First-principles data

We ran r2SCAN on CuPt-ordered In2AsSb in R3m and found that its unit-cell volume (hexagonal axes) is 382.1 Å³ and its number of formula units Z is 3. When Cs2YbZnF6 in Fm-3m is calculated with r²SCAN+rVV10, the unit-cell volume (40 atoms) is 666.8 Å³. When cubic cesium silver bismuth chloride is calculated with r2SCAN, the unit-cell volume is 1262 Å³ and the number of atoms in the cell is 40. We ran PBE on Ti3Co2Si3 in Cmcm and found that its unit-cell volume is 437.1 Å³ and its number of formula units Z is 4. When HfO(CO3) in P21/c is calculated with r²SCAN+rVV10, the unit-cell volume (Z = 4) is 288.5 Å³. We ran r²SCAN+U on Ca4MnO5 in Pmmn and found that its unit-cell volume (Z = 2) is 263.8 Å³. When Zr3Ti2Zn in P4/mmm is calculated with vdW-DF-cx, the unit-cell volume is 114.4 Å³ and the number of formula units Z is 1. We ran PET-OMAD-S (machine-learned potential) on InGaN2 in I-42d and found that its unit-cell volume is 212.8 Å³ and its number of formula units Z is 4. We ran PBEsol on Co2HfV2 in I4/mmm and found that its unit-cell volume is 141.2 Å³, its number of formula units Z is 2 and its volume per atom is 14.12 Å³. We ran EAM (force field) on W3Cu2Al3 in P3m1 and found that its unit-cell volume is 135.4 Å³, its number of atoms in the cell is 8 and its volume per atom is 16.93 Å³. We ran PBEsol on Hf2Ga in I4/mmm and found that its unit-cell volume (Z = 2) is 115.9 Å³ and its volume per atom is 19.32 Å³. We ran r2SCAN on BaBi7Ti6O24 in P1 and found that its unit-cell volume (38 atoms) is 498.6 Å³ and its volume per atom is 13.12 Å³. When orthorhombic ZnGeN2 in Pna21 is calculated with PET-MAD-S 1.6+D3(BJ) (machine-learned potential), the unit-cell volume is 179.7 Å³ and the number of atoms in the cell is 16. When Ti4CN3 in Pm-3m is calculated with revPBE, the unit-cell volume (Z = 1) is 78.93 Å³ and the volume per atom is 9.866 Å³. When Lu2Si4TaNbO16 in P-4m2 is calculated with MACE-MPA-0 (machine-learned potential), the unit-cell volume is 266.9 Å³, the number of formula units Z is 1 and the volume per atom is 11.12 Å³. When K2Ga2O2TeS in Pmm2 is calculated with r2SCAN, the unit-cell volume is 184.4 Å³ and the number of formula units Z is 1.